r²SCAN+U predicts that Mo₂(PO₄)(P₂O₇) in C2, monoclinic has a unit cell volume of 864.6 Å³ and a number of formula units Z of 4.

HSEsol gives ZrMoNiSi3 in Amm2 a cell volume V (12 atoms) of 174.2 Å³.

r2SCAN meta-GGA gives LiMgSc₂Pt₂ in P-1, triclinic a unit cell volume of 106.7 Å³ and a number of formula units Z of 1.

DFT (PBE) gives LaAlO₃ (lanthanum aluminum oxide) in P3m1, trigonal a unit cell volume (Z = 1) of 68.85 Å³.

DFT (PBEsol) gives VSnO₄ in Cmmm, orthorhombic a unit cell volume of 131.5 Å³ and a number of atoms in the cell of 12.

DFT (PBE) predicts that NiSnBi2O8 in C2/m has a conventional cell volume of 330.7 Å³ and a number of formula units Z of 2.

r²SCAN+rVV10 predicts that YbNiSn in Pnma, orthorhombic has a unit-cell volume of 236.5 Å³ and a number of formula units Z of 4.

rSCAN gives TlRbSe in F-43m, cubic a unit cell volume (Z = 4) of 473.0 Å³.

HSEsol gives Na2PdH6 in Fm-3m a unit cell volume (Z = 4) of 380.2 Å³ and a volume per atom of 10.56 Å³.

DFT-LDA gives Sn₂Ge₃Se₂Te₃ in Cm, monoclinic a cell volume of 524.8 Å³ and a number of atoms in the cell of 20.

DFT (PBE) predicts that HfV in P-6m2, hexagonal has a cell volume V of 37.40 Å³ and a number of formula units Z of 1.

DFT (PBEsol) predicts that FrRb₃Br₄ in Cmmm, orthorhombic has a conventional cell volume of 680.0 Å³ and a number of formula units Z of 2.

DFT (PBE) predicts that HgCuAs in P4/nmm, tetragonal has a cell volume V of 114.3 Å³ and a number of formula units Z of 2.

BEEF-vdW gives Sc₂Al₃Si₂ in C2/m, monoclinic a unit cell volume (Z = 2) of 237.4 Å³.

vdW-DF3-opt2 gives Nb₄C₃Cl₂ in P-3m1, trigonal a cell volume V (9 atoms) of 125.5 Å³.

r2SCAN meta-GGA gives Ba₂La₂NiAs₄ in P2₁/c, monoclinic a unit cell volume of 1084 Å³ and a number of atoms in the cell of 36.